Calculated properties

* SrAg2IrF8 (P2/m), on the lattice of BaAg2IrF8: DFT (PBEsol) total magnetic moment per atom 0.08 μB per atom
* Pt2Ni3B2 (C2/m), at 4.5 GPa: r2SCAN meta-GGA a 7.982 angstrom, cell length b 3.013 angstrom, length of lattice vector c 6.491 angstrom, density 13.54 g/cm^3, average nearest-neighbor distance 2.089 angstrom, minimum first-shell distance around Pt 2.215 angstrom
* CaAg2Zn2 (I4/mmm): r2SCAN meta-GGA plasma frequency ωp 6.38 eV, r.m.s. Fermi speed 8.80 ×10⁵ m/s, figure of merit ρ0λ 11.2 ×10⁻¹⁶ Ω m², ħω_p,min 6.35 eV, maximum plasma frequency 6.44 eV, product of resistivity and electron mean free path along the most favourable axis 11.1 ×10⁻¹⁶ Ω m²
* Pd2Au3In2 (C2/m): r2SCAN meta-GGA unscreened intraband plasma energy 7.14 eV, lowest principal unscreened plasma frequency 6.25 eV, Q_LSP (−ε′/ε″) at 633 nm 0.91, fraction of incident sunlight absorbed by an opaque specimen 29 %, VLT (10 nm film) 36 %, spectral extent of optical hyperbolicity 0.00 eV
* NaBiSe2 (R-3m): r2SCAN+rVV10 convex hull distance ΔE_hull 0.0 meV/atom, cohesive energy 3.13 eV atom⁻¹, density 6.13 g/cm^3, spin-orbit-corrected formation energy per atom -0.782 eV atom⁻¹ [measured: NaBiSe2 (NaCl type, disordered cations, Fm-3m): density 6.4 g/cm³ (powder, pycnometer)]
* Ru4Ir3RhCo2 (C2): r2SCAN meta-GGA (remark: doubtful: it includes the strain energy of another functional's geometry) E_f 0.08 eV atom⁻¹
* Bi3Rh3O11 (P-3m1): r2SCAN meta-GGA E_f -1.01 eV atom⁻¹
* Eu(SH)Br (P63mc): r2SCAN+rVV10 occupation n_5d per Eu atom 1.2, occupation n_4f per Eu atom 7.0, mean energy of the filled europium 4f states measured from the valence band edge -0.13 eV, occupation n_1s per H atom 0.5, mean energy of the filled hydrogen 1s states measured from the valence band edge -7.24 eV, occupation n_3p per S atom 4.6
* BiSc6Te5 (C2/m): r2SCAN+rVV10 mean Bi Bader volume 39.7 Å3, mean Sc Bader volume 12.6 Å3, mean Te Bader volume 38.0 Å3
* Sc2ZrN2 (Immm): r2SCAN meta-GGA E_f -1.68 eV atom⁻¹
* sarcopside ferrous phosphate, at 300 K: r2SCAN+U κ_lat (a axis) 4.6 W m⁻¹ K⁻¹, κph ∥ b 5.1 W m⁻¹ K⁻¹, κph ∥ c 4.0 W m⁻¹ K⁻¹
* Ba2Cu7Al12 (P-6): r2SCAN meta-GGA volume-normalised absorption cross-section of a small spherical particle in water over 400–700 nm 11 μm²/μm³, volume-normalised absorption cross-section of a small spherical particle in water over 700–1350 nm 3.6 μm²/μm³
* GeSiO4 (P3121), O self-interstitial: r2SCAN with HSE06 band edges unpaired electron count at charge +1 1, unpaired electron count at charge 0 0.00, unpaired electron count at charge -1 1, unpaired electron count at charge -2 0.00
* HfZr2N3 (P-3m1): r2SCAN meta-GGA (remark: metallic, and in good metals electrons carry most of the heat) electronic thermal conductivity from the Wiedemann–Franz law at room temperature 43 W m⁻¹ K⁻¹, Pugh's ductility index (B/G) 1.69, longitudinal sound velocity vL 7.15 km/s, shear-wave speed cs 4.12 km/s, mean acoustic wave velocity 4.57 km/s, Debye characteristic temperature 596 K, minimum lattice thermal conductivity κ_min 1.6 W m⁻¹ K⁻¹
* Na2Ga2GeSe6 (Fdd2): r2SCAN+rVV10 shortest Ge–Se bond length 2.35 angstrom, shortest Ga–Se bond length 2.38 angstrom, shortest Na–Se bond length 2.91 angstrom
* Sn2TiSe4Te2 (C2/m), at 4.5 GPa: optB86b-vdW density of states within about 0.2 eV of the Fermi energy 0.418 states/eV per atom
* Mg2PtIrO8 (Cmmm): r2SCAN meta-GGA absolute value of the spin moment μS at the Pt site (SOC included) 0.25 μ_B
* LaO2 (P-1): r2SCAN meta-GGA a 3.950 angstrom, cell length b 6.022 angstrom, length of lattice vector c 6.982 angstrom
* BiScSe3 (R3m), p-type transport: r2SCAN+SOC (remark: The undoped crystal's own electrons and holes change the coefficient by 10 μV/K or more up to 10¹⁸ per cm³ at 600 K and up to 10¹⁹ at 900 K, and the second set's often at heavier doping and lower temperature too. Those values hang on the gap, and on giving electrons and holes the same relaxation time. r2SCAN usually makes a gap too narrow. HSE06 gives these bands a gap of 0.65 eV) S at carrier concentration 1e+18 cm⁻³ and T = 600 K 473 μV/K, S at carrier concentration 1e+19 cm⁻³ and T = 600 K 316 μV/K, S at carrier concentration 1e+20 cm⁻³ and T = 600 K 153 μV/K, S at carrier concentration 1e+21 cm⁻³ and T = 600 K 46 μV/K
* Th3P4-type La3Se4: r2SCAN meta-GGA Drude plasma energy 2.0 eV, rms Fermi velocity 0.19 ×10⁶ m/s, ω_log 9.5 meV, coupling-weighted RMS phonon energy 11 meV, λ⟨ω²⟩ 190 meV², phonon energy ħω where cumulative λ(ω) reaches λ/2 9.0 meV
* CaV2(HPO4)(PO4)2 (P21/c): r2SCAN+U absolute value of the nuclear quadrupole coupling constant of hydrogen 0.178 MHz, highest H NQR frequency 0.141 MHz
* NiAu3As8 (R-3): HSE06 hybrid DFT density of states within about 0.4 eV of the Fermi energy 0.359 states/eV per atom, G_VRH 48.35 GPa, VRH Young's modulus 126.4 GPa, elastic tensor component C11 172.5 GPa, elastic tensor component C12 74.04 GPa, elastic tensor component C13 83.37 GPa
* Co2NiAg (P21/m): DFT (PBEsol) total magnetic moment per atom 0.97 μB per atom
* TlCdO(PO4) (C2/c): r2SCAN meta-GGA calculated direct gap Eg^dir 1.89 eV, calculated Eg^SOC 1.69 eV
* Sr2ZnInO5 (Cmc21): r2SCAN meta-GGA calculated energy band gap 0.55 eV
* InGa4Al2As7 (R3m): r2SCAN meta-GGA directionally averaged hole effective mass (harmonic mean) 0.210 m_0
* KNaSO4 (P3m1): r2SCAN+SOC magnitude of the valence-band spin splitting 0.00 meV, spin splitting ΔCB 0.00 meV
* SrN2 (strontium diazenide) (I4/mmm), (1 1 0) surface plane, outermost layer SrN2, subsurface SrN2: r2SCAN meta-GGA azimuthally averaged tensile surface stress 0.9 N/m
* NaPuSn2Te4 (P2/m): r2SCAN+rVV10 shifted to the HSE06 gap calculated absorption edge offset above Eg 0.20 eV, direct absorption onset at α = 10 μm⁻¹ 2.48 eV, linear absorption coefficient (direct transitions, 589 nm) 5.3 per μm, limiting efficiency of a 0.5-micrometre-thick solar cell based on the direct absorption spectrum 26.2 %
* Zr2MnIn (Pmma): r2SCAN meta-GGA Bader partial charge averaged over Zr sites 0.92 e, Bader partial charge averaged over Mn sites -0.82 e, Bader partial charge averaged over In sites -1.02 e
* BaPt2Ge2 (Cmcm): r2SCAN meta-GGA Bader partial charge averaged over Ba sites 1.37 e, Bader partial charge averaged over Pt sites -0.87 e, Bader partial charge averaged over Ge sites 0.18 e
* ZrVO4 (P2/c): HSE06 hybrid DFT calculated direct gap Eg^dir 3.01 eV